Calculated properties

hexagonal PdTe, shear strain of +1.5% between the [11̄00] and [0001] directions; DFT-r2SCAN (remark: without LO-TO splitting); highest-frequency Γ mode without LO–TO splitting 166 1/cm
NaPtPS₄ in I4/mcm, no. 140; DFT-PBEsol (remark: without LO-TO splitting); highest-frequency Γ mode without LO–TO splitting 572 1/cm